| Crystal | Theory | Remark | Result |
|---|---|---|---|
| lithium on indium arsenide (110) | r2SCAN with HSE06 band edges | this method failed a lab check: a barrier's change between two contacts on one III–V crystal; this method failed a lab check: a barrier's change between two nitrides or other such compounds on Si or Ge | n-type barrier height -1.05 eV; p-type barrier height 1.30 eV |
| indium(001) on an Ag2ZnSiS4(010) substrate | r2SCAN+rVV10 with HSE06 band edges | this method failed a lab check: a barrier's change between two metals on one substrate | n-type barrier height 1.25 eV; p-type barrier height 1.73 eV |
| TiAl(101) on Sb2O3(100) (valentinite structure) | r2SCAN+rVV10 with HSE06 band edges | - | n-type barrier height 0.87 eV |
| a-B0.7Hf0.3ON0.43/ML molybdenum disulfide insulator-semiconductor interface | r2SCAN with hybrid band edges | a learned potential made the glass; this method failed its lab check | conduction-edge offset (B0.7Hf0.3ON0.43 relative to MoS2) 2.677 eV; valence-edge offset (hole barrier) 1.661 eV |
| HfOs on F-terminated diamond(001) | r2SCAN with HSE06 band edges | this method failed its lab check | n-type barrier height 0.39 eV; p-type barrier height 4.90 eV |
| R-3m Bi4Se3(0001) on Cm ScAl3N4(010) [wurtzite (11-20)] | r2SCAN+rVV10 with HSE06 band edges | this method failed a lab check: a barrier's change between two metals on one substrate | n-type barrier height 3.57 eV; p-type barrier height 1.47 eV |
| rhodium(001) in contact with hafnium silicate (101) | r2SCAN+rVV10 with HSE06 band edges | - | n-type barrier height 3.90 eV |
| I4/mcm CuAl2(110) on Pa-3 PtP2(100) | r2SCAN+rVV10 with HSE06 band edges | this method failed a lab check: a barrier's change between two metals on one substrate | n-type barrier height 0.87 eV; p-type barrier height 0.89 eV |
| Er on CdTe(001) | r2SCAN with HSE06 band edges | this method failed a lab check: a barrier's change between two contacts on one III–V crystal; this method failed a lab check: a barrier's change between two nitrides or other such compounds on Si or Ge; 4f levels left out | n-type barrier height -0.274 eV; p-type barrier height 1.52 eV |
| molybdenum monocarbide (11-20) on a monoclinic HZO(10-2) [ferroelectric hafnia (210)] substrate | r2SCAN+rVV10 with HSE06 band edges | this method failed a lab check: a barrier's change between two metals on one substrate | n-type barrier height 1.80 eV; p-type barrier height 3.92 eV |
| titanium diselenide (0001) on an In6WO12(0001) substrate | r2SCAN+rVV10 with HSE06 band edges | this method failed a lab check: a barrier's change between two metals on one substrate | n-type barrier height 1.62 eV; p-type barrier height 2.10 eV |
| monolayer ZrS2 on Pd(100) | r2SCAN+rVV10 with HSE06 band edges | this method failed a lab check: a barrier's change between two contacts, against spectra | n-type barrier height 0.629 eV; p-type barrier height 1.36 eV |